With HSE06, we obtain for the complex formed by O on the N site and the F interstitial in gallium nitride (remark: O_N–F_i(+2) can rearrange into a lower defect) an E(0/+2) - E_VBM of 0.11 eV and an E_CBM - E(0/+2) of 3.09 eV.
Calculations on ZrBe (Cmcm) with r2SCAN yield a free-carrier plasma energy without interband screening of 3.75 eV, a minimum principal-axis bare plasma energy ħω_p,min of 2.82 eV, an energy of the lowest-lying plasmon of 6.88 eV, a localised surface plasmon Q factor (−ε1/ε2) for 633 nm light of 0.14, a solar absorptance of an opaque sample of 43 % and a visible light transmittance of a 10 nm film of 33 %.
With MVS, we obtain for LaPdAuSn2 (P4/nmm, #129) (-0.75% uniaxial strain along [110]) a density of states within about 0.2 eV of the Fermi energy of 0.364 states/eV per atom.
With r²SCAN+rVV10 with HSE06 band edges, we obtain for F on the Te site in Ba2Ge2Te5 (Pna21, #33) (site 4a at 0.08 0.7 0.55, in the growth that favours it most) a ΔHf (EF = E_VBM + Eg/2) of 1.33 eV.